| formula | symmetry | case | functional | mean atomic volume [Å³ per atom] |
|---|---|---|---|---|
| TaNiS2 | Pnma, No. 62 | without spin polarization | r2SCAN | 16 |